First-principles data

Crystal & Space group & Case & Functional & Remark & Calculated energy gap [eV] \\
\hline
Ti3WN4 & Pm-3m, No. 221 & - & hybrid DFT (HSE06) & - & 0.0 \\
HfMoCN & P3m1, No. 156 & - & hybrid DFT (HSE06) & - & 0.0 \\
Ca2PbSiN4 & I-42m, No. 121 & - & hybrid DFT (HSE06) & - & 0.8 \\
Li2ZrF6 & P-31m, No. 162 & - & hybrid DFT (HSE06) & - & 9.0 \\
K2CdF4 & Pbam, No. 55 & - & hybrid DFT (HSE06) & - & 6.2 \\
CrV2Te2Se4 & Pc & - & hybrid DFT (HSE06) & - & 0.0 \\
CsTlHfF6 & P312, No. 149 & - & AM05 & - & 5.3 \\
LiRuO3 & P21/m, No. 11 & - & DFT-PBEsol & - & 0.0 \\
Al6PAs2Sb3 & P3m1, No. 156 & - & DFT (LDA) & - & 0.3 \\
C14H14N2Na2O5 & Pc & - & hybrid DFT (HSE06) & - & 3.7 \\
Y2CuZn4Ga3 & P-4m2, No. 115 & - & rev-vdW-DF2 & - & 0.0 \\
Ba2CoAuN & P4/mmm, No. 123 & at a pressure of 4.5 GPa & hybrid DFT (HSE06) & - & 0.0 \\
Na2BaSi4 & Ima2, No. 46 & - & hybrid DFT (HSE06) & - & 1.6 \\
RbPb & I41/acd, No. 142 & - & hybrid DFT (HSE06) & - & 0.8 \\
Heusler Co2VAl & - & - & DFT (r2SCAN) & - & 0.0 \\
AlBN2 & R3m, No. 160 & ε_[0001] = +1.6%, uniaxial & DFT-PBEsol & - & 2.9 \\
C6H7O3F & P1, No. 1 & - & hybrid DFT (HSE06) & - & 6.8 \\
Ca2MgNi4Al3 & P-4m2, No. 115 & using the Ca2MgPt4Al3 cell parameters & DFT-PBEsol & - & 0.0 \\
KBaB5O9 & P21/c, No. 14 & - & hybrid DFT (HSE06) & - & 6.7 \\
CaLaMgTaO6 & R3, No. 146 & - & DFT (r2SCAN) & - & 4.8 \\
ThMnPo3 & Cmcm, No. 63 & - & hybrid DFT (HSE06) & - & 0.5 \\
Ba3Dy2Ag2O5Te2 & I4/mmm, No. 139 & - & hybrid DFT (HSE06) & 4f levels left out & 2.6 \\
BaSrHfS4 & Cmmm, No. 65 & - & GLLB-SC & - & 1.9 \\
La3ScS6 & P21/m & - & r2SCAN+rVV10 & - & 1.4 \\